Simulation summary

Q: What does r²SCAN+rVV10 give for a trigonal TiSe2(0001)/antifluorite Na2Te(111) stack (remark: this method failed a lab check: work of separation)?
A: The work of separation is 0.335 J/m².

Q: What does r²SCAN+rVV10 give for Pnma Sr3GeO(010) on C2/c BiVO4(010)?
A: The work of separation is 1.44 J/m² and the shortest distance across is 2.10 Å.

Q: What does r²SCAN+rVV10 give for a hexagonal Mg(0001)/hexagonal GaN(11-20) stack, coincidence cell 4 (remark: this method failed a lab check: work of separation)?
A: The work of separation is 1.58 J/m².

Q: What does r²SCAN+rVV10 give for P63/mmc MnTe(10-12) on Pmn21 Cu2MgSiS4(110)?
A: The work of separation is 0.417 J/m², the shortest distance across is 2.56 Å and the interface dipole is -0.230 eV.